Simulation summary

crystal	symmetry	functional	remark	result
L12 Zr3Al	-	LAK	-	elastic constant C33 133 GPa; elastic constant C44 72.1 GPa; elastic constant C66 72.1 GPa
BaCa2Au	Immm	r²SCAN	-	volume per atom 37.2 Å³ per atom
Ti3ZnN	Cmcm, #63	HSE06	-	calculated electronic band gap 0.00 eV
barium zinc oxysulfide	Cmcm, #63	r²SCAN	without LO-TO splitting	highest phonon wavenumber at q = 0 (without LO–TO splitting) 609 cm^-1